First-principles data

formula	symmetry	system	theory	remark	average phonon thermal conductivity at room temperature from Boltzmann transport with the PBEsol functional [W/m-K]	phonon thermal conductivity κ_ph in the direction where it is lowest, from the Boltzmann equation with the PBEsol functional at room temperature [W/m-K]	κ_L,max/κ_L,min at room temperature from the PBEsol phonon BTE
Ga₄MnS₈Zn	P-4	temperature: 300	Boltzmann equation in PBEsol	without scattering by spins	9.96	8.88	1.36